{"formula": "WTeO6", "sg": "No. 148", "xc": "DFT (r2SCAN)", "unit-cell volume (hexagonal axes, Z = 3) [Å³]": 291.8, "volume per atom [Å³]": 12.16}